DFT results

Calculations on CrTiF₆ [P1̄] with HSE06 yield an electronic permittivity of 2.53, a refractive index of 1.59, a birefringence of 0.059, a reflectance below the gap of 0.052 and an electronic polarisability of 8.07 Å³ per formula unit.
Calculations on C20H18CdN2O10 [P-1] with r2SCAN+rVV10 yield an electrons per atom (filled shells, C 2p) of 2.5, a band centre from the valence band top (filled shells, C 2p) of -6.11 eV, an electrons per atom (filled shells, O 2p) of 4.8 and a band centre from the valence band top (filled shells, O 2p) of -4.58 eV.
With r2SCAN+U, we obtain for Cs₂InPuBr₆ [P2₁/c] a net moment of 0.0 μB per atom.
With MACE-MPA-0 (machine-learned potential), we obtain for Mg₄ZnSSe₄ [R3m] a lowest optical phonon at the zone centre (negative if imaginary) of 34.67 cm⁻¹.
Calculations on Y₄Sb₂AsS [P2/m] with r2SCAN+rVV10 yield a band centre from the Fermi level (filled shells, As 4s) of -11.30 eV, an electrons per atom (filled shells, As 4p) of 4.0, a band centre from the Fermi level (filled shells, As 4p) of -3.19 eV, an electrons per atom (filled shells, S 3p) of 4.7 and a band centre from the Fermi level (filled shells, S 3p) of -5.07 eV.
Calculations on Ac₂BiNiO₆ [C2/m] with r2SCAN+U yield an electrons per atom (filled shells, Ac 6d) of 1.1, a band centre from the Fermi level (filled shells, Ac 6d) of -3.77 eV, an electrons per atom (filled shells, Ac 5f) of 0.4, a band centre from the Fermi level (filled shells, Ac 5f) of -3.52 eV, an electrons per atom (filled shells, O 2p) of 4.9 and a band centre from the Fermi level (filled shells, O 2p) of -3.29 eV.
Calculations on amorphous Ge29Se66S5 with r2SCAN with HSE06's shift (remark: a learned potential made the glass; this method failed a lab check: Tauc gap, between like materials) yield a calculated Tauc gap of 1.723 eV.
With r2SCAN, we obtain for La2MgRh4P3 [P-4m2] a mean Bader charge (La) of 1.55 e, a mean Bader charge (Mg) of 1.56 e, a mean Bader charge (Rh) of -0.68 e and a mean Bader charge (P) of -0.65 e.
With r2SCAN, we obtain for AgCrZrS₄ [Imma] a Neel temperature of 63 K, a mean field temperature of 108 K, a Curie Weiss temperature of 43 K, a magnon bandwidth of 35 meV, a fastest magnon speed of 4.8 km/s and a slowest magnon speed of 3.2 km/s.
With PBEsol, we obtain for a Re-for-Ca substitution in monoclinic CaGe₂O₅ (16.7% Re) (remark: doubtful: the moment doesn't fit the electron count, so bands are partly filled on this k-mesh) a net spin moment of the cell of 3.222 μB and a largest spin moment on one atom of 1.837 μB.
Calculations on HfPSe [Immm] with r2SCAN yield a permittivity at 633 nm (ε1) of 14 and a permittivity at 633 nm (ε2) of 5.6.
Calculations on NiCu₂Si [I4/mmm] with HSE06 yield a density of states within about 0.2 eV of the Fermi level of 0.263 states/eV per atom, a mean Fermi velocity of 9.090 10⁵ m/s, an elastic constant C11 of 196.1 GPa, an elastic constant C12 of 206.3 GPa, an elastic constant C13 of 122.5 GPa and an elastic constant C33 of 229.0 GPa.
Calculations on Zr2TlB3 [P-6m2] with r2SCAN yield an energy of formation of -0.8 eV per atom.
Calculations on KLiRuF₆ [P312] with r2SCAN yield a mean Bader basin volume (K) of 20.2 Å³, a mean Bader basin volume (Li) of 3.0 Å³, a mean Bader basin volume (Ru) of 10.7 Å³ and a mean Bader basin volume (F) of 15.7 Å³.
Calculations on Fe₂Pd₃Pt₃ [R3̄m] with r2SCAN yield a volume of 15 Å³ per atom.
With r2SCAN, we obtain for RhPd2Cu5 [I4/mmm] a unscreened plasma energy of free electrons of 4.34 eV, a least unscreened plasma energy over polarisations of 4.23 eV, a plasmonic quality −ε1/ε2 at 633 nm of 0.45, a sunlight absorbed by an opaque piece of 34 %, a daylight through a 10 nm film of 23 % and a width of hyperbolic range of 0.00 eV.
With r2SCAN, we obtain for Sr₅Au₂In [I4/mcm] a states at Fermi level with spin-orbit coupling of 0.67 per eV per atom.
With r2SCAN, we obtain for Ca₆TaO₈ [Fm3̄m] an electrons per atom (filled shells, Ta 5d) of 2.7, a band centre from the Fermi level (filled shells, Ta 5d) of -6.95 eV, an electrons per atom (filled shells, O 2p) of 5.3 and a band centre from the Fermi level (filled shells, O 2p) of -6.24 eV.
With HSE06 + spin-orbit coupling, we obtain for PtGeSe [Pca2₁] a undoped conductivity over relaxation time (600 K) of 0.0016 ×10¹⁸ per Ω m s and a undoped conductivity over relaxation time (900 K) of 0.056 ×10¹⁸ per Ω m s.
With HSE06, we obtain for Y on La's site next to interstitial O in hexagonal La2O3 [P-3m1] (remark: a level of Y_La(-1) may be missing) a binding energy (positive if they attract) (Fermi level at the conduction band's bottom) of 0.03 eV.
With r2SCAN, we obtain for Au8Al2Ge [C2/m] an absorption of a small sphere in water (400 to 700 nm) of 15 μm²/μm³ and an absorption of a small sphere in water (700 to 1350 nm) of 2.5 μm²/μm³.
Calculations on Hf₃Co₄Al [P4/mmm] with r2SCAN yield an energy of formation of -0.4 eV per atom.
Calculations on Rh₃GeB [P4/mbm] with r2SCAN yield a mean interband ε2 from 800 to 2500 nm of 32.
Calculations on La4Zn2GaAl [R-3m] with r2SCAN yield a bulk modulus of 50 GPa.